Crystal & Space group & Functional & Result \\
\hline
Pt₄In₇Sn & P-43m, #215 & PET-OMAD-S (machine-learned potential) & cell volume 259.4 Å³; number of atoms in the cell 12; volume per atom 21.62 Å³ \\
SnC₂N₄ & Pn-3m, #224 & r2SCAN+rVV10 & cell volume 387.3 Å³; number of formula units Z 2; volume per atom 27.67 Å³ \\